intermetallic Y2RuIrZn (space group Imm2, #44) was studied in r2SCAN, where its bulk modulus equals 118 GPa.

Within evGW0@r2SCAN, Na2Mg2SbAs (space group P4/nmm, #129) (2 + 2 superlattice) is found to have a calculated band gap of 2.1 eV.

Within r2SCAN+rVV10, C12H8Cl2N2O4S (space group P-1, #2) is found to have a mean Bader charge (C) of 0.06 e, a mean Bader charge (H) of 0.16 e, a mean Bader charge (O) of -0.93 e, a mean Bader charge (N) of -0.51 e, a mean Bader charge (S) of 3.20 e and a mean Bader charge (Cl) of -0.24 e.

Within r2SCAN, a dilute P solute in LiTbGe (space group P-62m) (remark: it replaces Ge) is found to have a heat of solution at saturation of 0.07 eV and a change of volume of -7.2 Å³ per solute atom.

MgZnS2 (space group Pna21) was studied in NEVPT2, where its energy of Co²⁺'s ⁴T1(F) band equals 0.798 eV and its energy of Co²⁺'s ⁴T1(P) band equals 2.34 eV.

iridium (Ir) (+1.5% biaxial strain in the (110) plane) was studied in PBEsol, where its calculated band gap equals 0.0 eV. When unstrained Ir (fcc, Fm-3m) is measured, the band gap is 0 eV (a metal, no gap).

intermetallic Na2ZnSn3 (space group Cm, #8) was studied in r2SCAN, where its reflectance (450 nm) equals 61 %, its reflectance (550 nm) equals 54 %, its reflectance (633 nm) equals 52 % and its reflectance (650 nm) equals 52 %.

Within rev-vdW-DF2, delta-aluminium oxyhydroxide (space group Pmn21, #31) is found to have a formation energy of -2.4 eV/atom. In the lab, AlO(OH) (boehmite, Cmcm) shows a formation enthalpy of -1000 kJ/mol (298 K).

Within r2SCAN, intermetallic LaZr4Zn5 (space group P4/mmm, #123) is found to have a mean spins with what they induce (La) of 0.17 μB.

Within r2SCAN, Sc2GaAl2 (space group P4/mbm) is found to have an interband ε2 (0.5 eV) of 39, an interband ε2 (0.75 eV) of 42, an interband ε2 (1 eV) of 39, an interband ε2 (1.25 eV) of 35, an interband ε2 (1.5 eV) of 21 and an interband ε2 (2 eV) of 23.

A neutral Se vacancy (site 2 of 2) in Hf2S2SeTe (space group P1) (24-atom cell) was studied in rVV10 (remark: doubtful: it relaxed to a cell whose proportions differ from the given one's by over 8%), where its density of states within about 0.4 eV of the Fermi level equals 0.373 states/eV per atom.

Li3CoC4 (space group Immm) was studied in PBEsol+SOC, where its net magnetic moment equals 0.0 μB/atom.